With r²SCAN+rVV10, we obtain for Hf3SnS8 (P-3m1) a net magnetic moment μ of 0.0 μB/atom.
Calculations on SrCrO2 (P4/mmm) with r²SCAN+U yield a net magnetic moment μ of 0.0 μB/atom.